Crystal; Space group; Case; Theory; Remark; Result
SnV₆O₁₂; R-3, no. 148; -; r2SCAN+U; -; "ρλ product along the least favorable axis 111 ×10⁻¹⁶ Ω m²; spin polarization of the current 100 %"
V₇Rh; I4/mmm, no. 139; -; HSE06; -; calculated bandgap 0.00 eV
LiGaSi₂O₆; C2/c, no. 15; point defect Ga(Si), in the growth that favours it most; r2SCAN with HSE06 band edges; The perfect crystal gains by a distortion that a defect or a carrier set off in another calculation, so it is probably unstable at 0 K, and these numbers are for the undistorted form; "E_form at the VBM (q = 0) 2.51 eV; E_form at the VBM (q = -1) 3.96 eV"
Na₃Au(S₂O₃)₂·2H₂O; P2₁/c, no. 14; -; HSE06; -; "calculated lowest direct bandgap 4.58 eV; bandgap calculated with spin–orbit coupling (SOC) 4.46 eV; calculated minimum direct band gap with spin-orbit coupling 4.46 eV"
ordered Cd₀.₂Zn₀.₈Se₀.₈S₀.₂; Imm2, no. 44; point defect V(Zn), site 4d at 0 0.2 0.02; r2SCAN with HSE06 band edges; further charges may be stable; "ZPL position for electron capture by a center of charge -1 1.23 eV; Franck–Condon relaxation energy on electron trapping by the -1 charge state 0.37 eV; mean phonon energy ħω for electron capture at q = -1 20 meV; lower limit on the Huang–Rhys factor for electron capture by a center of charge -1 18.6; classical barrier for nonradiative electron capture in the -1 charge state 0.50 eV; Eem (radiative e⁻ capture, initial charge -1) 0.86 eV"
wurtzite GaP; P63mc; Mn on Ga's site, in the growth that favours it most; r2SCAN with HSE06 band edges; -; "E_form at the VBM (q = -1) 1.48 eV; E_form at the VBM (q = -2) 4.13 eV"
Tm4RhIn; F-43m; -; r2SCAN; -; bulk elastic modulus 71 GPa
V₂CrNi₉; P4/mmm, no. 123; -; r2SCAN; -; "average Bader volume per V atom 9.0 Å³; average Bader volume per Cr atom 10.0 Å³; average Bader volume per Ni atom 11.5 Å³"
amorphous Si41Al38Ca21 oxynitride with 50% N; -; -; r2SCAN+rVV10; a learned potential made the glass; "minimum thermal conductivity at 300 K (Cahill-Pohl model) 1.4 W/m-K; Cahill–Pohl κ_min in the high-temperature limit 1.9 W/m-K; vL 8.21 km s⁻¹; shear wave velocity 4.58 km s⁻¹"
TiNbSbO₆; P-1, no. 2; point defect V(O) (q = 0); r2SCAN; -; change in total supercell magnetisation on introducing a vacancy 0.00 μB
ScAgGa₄; Immm, no. 71; -; r2SCAN; -; "Vzz(Ga) 8.57 ×10²¹ V/m²; Ga quadrupolar asymmetry parameter ηQ 0.26; magnitude of CQ(Ga) 35.4 MHz; highest Ga NQR frequency 17.9 MHz"
Hf₄PTe₅; C2/m, no. 12; -; r2SCAN+rVV10; -; DOS at the Fermi level 0.27 per eV per atom
Ti₃TaAl₂C₂; P3m1, no. 156; -; r2SCAN; -; "plasma frequency 3.3 eV; root-mean-square Fermi velocity 0.42 ×10⁶ m/s; total density of states at EF (spin up + spin down) 0.32 per eV per atom; electron-phonon coupling parameter λep 0.19; transport e-ph coupling strength (λtr) 0.21; phonon energy ħω where cumulative λtr(ω) reaches λtr/2 32 meV"
ordered In₀.₂₅Al₀.₇₅As₀.₁₂₅P₀.₁₂₅Sb₀.₇₅; Cm, no. 8; -4.5% biaxial strain in the (001) plane, other dimensions held; PBEsol; doubtful: two programs disagree under PBEsol; total energy per atom referenced to zero strain 52.37 meV/atom
C₁₄H₁₂BNO₈; P-1, no. 2; -; HSE06; -; calculated bandgap 4.60 eV
Ca₅TaN₅; Pbcm, no. 57; -; r2SCAN + spin-orbit coupling; -; "valence-band spin splitting 0.00 meV; valence-band spin-splitting coefficient α 0.00 eV Å; magnitude of the conduction-band spin splitting 0.00 meV; coefficient α of the linear-in-k spin splitting in the conduction band 0.00 eV Å"
ScTiCo2; P4/mmm; -; r2SCAN; -; "colour parameter L* 76; a* -1; color parameter b* -5; chroma C* 5"
LaY₂Cu₄Ge₄; Immm, no. 71; -; r2SCAN; -; "unscreened intraband plasma energy 3.02 eV; smallest eigenvalue of the unscreened plasma frequency tensor 2.54 eV; lowest bulk plasmon energy 14.98 eV; αs (opaque sample) 52 %; daylight transmission at 10 nm thickness 24 %; spectral width of the hyperbolic regime 0.00 eV"
BaAg₆P₂; P4/mmm, no. 123; point defect V(Ag) (q = 0) (14-fold site), 36-atom cell, from the pure elements; MACE-MPA-0 (machine-learned potential); -; E_f 0.66 eV
La₂Ag₃AuSn₄; P-4m2, no. 115; -; r2SCAN; -; "distance between the nearest silver and tin atoms 2.65 Å; distance between the nearest gold and tin atoms 2.76 Å; distance between the nearest lanthanum and tin atoms 3.48 Å"
Cs2PdF6; P-3m1; at 20 GPa; HSE06; -; calculated lowest direct bandgap 4.411 eV
HgSbP; P3m1; -; PET-OMAD-S (machine-learned potential); -; frequency of the lowest Γ-point optical mode (negative values denote imaginary frequencies) 72.74 cm⁻¹
SbAsSe3; P21/m; (113) surface, ending in Se over SbAsSe, Se and Se; r2SCAN+rVV10; -; surface relaxation Δz of the outer Se atoms (relative to the slab center, outward positive) -0.07 Å
ordered Cd₀.₅Zn₀.₅Te; P3m1, no. 156; point defect V(Te), site 1b at 1/3 2/3 0.85, in the growth that favours it most; r2SCAN+rVV10 with HSE06 band edges; further charges may be stable; "E_form at the VBM (q = +2) 0.54 eV; E_form at the VBM (q = 0) 0.95 eV; E_form at the VBM (q = -1) 2.67 eV; E_form at the VBM (q = -2) 4.09 eV"